DFT results

Crystal & Symmetry & Functional & Result \\
\hline
Bi$_2$Te & P$\bar{3}$m1 & r²SCAN & cell volume V (Z = 3) 326.2 Å³ \\
YCr3Fe9 & Imm2 & r²SCAN & cell volume V 353.9 Å³; number of formula units Z 2 \\
LiMg$_2$Pt$_2$P$_2$ & P$\bar{4}$m2 & r²SCAN & cell volume V 108.1 Å³; number of atoms in the cell 7 \\
NdPm2SmN4 & P2/m & r²SCAN & cell volume V 133.0 Å³; number of atoms in the cell 8; volume per atom 16.62 Å³ \\
Na5BiO5 & C2/m & r²SCAN & cell volume V (22 atoms) 301.0 Å³ \\
TiGe$_2$N$_4$ & P4$_1$22 & r²SCAN & cell volume V (28 atoms) 286.7 Å³; volume per atom 10.24 Å³ \\
Zr3Se4Te2 & C2/m & rev-vdW-DF2 & cell volume V (Z = 2) 485.9 Å³ \\
Na5Hf3Ti4Te14 & R-3m & r²SCAN & cell volume V (hexagonal axes, 78 atoms) 2213 Å³ \\
Sn$_2$Si$_3$C$_4$Ge & P3m1 & rev-vdW-DF2 & cell volume V 146.0 Å³; number of atoms in the cell 10 \\
CdZnF$_4$ & I4$_1$/a & r²SCAN & cell volume V 296.9 Å³; number of formula units Z 4 \\
WRuOs & Ama2 & r²SCAN & cell volume V 173.8 Å³; number of formula units Z 4 \\
Sr$_4$Ru$_2$CoNiSi$_4$ & Aem2 & r²SCAN+rVV10 & cell volume V 1138 Å³; number of atoms in the cell 48 \\